* Sc6AlGaSi4 [C2/m]: vdW-DF2 unit cell volume 470.6 Å³, number of atoms in the cell 24, volume per atom 19.61 Å³
* CsRbReO4 [No. 82]: r²SCAN+rVV10 cell volume 392.7 Å³, number of atoms in the cell 14
* TiTa2Mo [No. 71]: PET-OMAD-S (machine-learned potential) volume of the conventional unit cell 133.6 Å³, number of formula units Z 2
* Fe3Al [No. 225]: DFT-r2SCAN (remark: doubtful) unit-cell volume (16 atoms) 193.9 Å³